Calculated properties

formula	space group	functional	electron band mass [m0]
monoclinic AuRbO2	C2/m	PBEsol+D3(BJ)	0.89